DFT results

| Compound | Symmetry | Method | Remark | Result |
|---|---|---|---|---|
| Hf3Co2Cu2Sn4 | C2/m | GGA-PBE | another spin order may be lower | total magnetic moment 0.64 μB per formula unit |
| copper gallium oxide | P3m1 | HSEsol | - | magnetic moment per formula unit 0.17 μB |